Rb4BaSi3O9 (space group Ama2) was studied in r2SCAN shifted to the HSE06 gap, where its photon energy hν at the 1 per micron onset of direct absorption equals 6.63 eV, its calculated offset of the absorption onset above the band gap equals 0.75 eV, its photon energy hν at the 10 per micron onset of direct absorption equals 7.53 eV, its α_dir(589 nm) equals 0.00 per μm and its ideal solar conversion efficiency of a 0.5 micron thick PV cell without phonon-assisted absorption equals 0.0 %.

PdAuIn2 (space group P-3m1) was studied in r2SCAN, where its color coordinate L* equals 85, its redness (a*) equals 0.00, its CIELAB yellow-blue coordinate b* equals 8 and its C* (CIELAB color) equals 8.

Within r2SCAN+U, Li2CuBr4 (space group C2/m) is found to have a max. atomic-sphere spin moment ms of 0.49 μB.

Within r2SCAN+U, NiMn2Ti3(PO4)6 (space group R3) (at 300 kelvin) is found to have a frequency ω at which the normalized cumulative κL of 100 nm grains reaches 50% of 69 cm⁻¹ and a frequency ω at which the normalized cumulative κL of 100 nm grains reaches 90% of 194 cm⁻¹.